- amorphous InSnZnOx (In:Sn:Zn = 38:31:31): r2SCAN with HSE06's shift (remark: a learned potential made the glass) n (λ = 633 nm) 2.113
- amorphous Zn59Sn41 oxide: r2SCAN with HSE06's shift (remark: a learned potential made the glass) n (λ = 633 nm) 2.075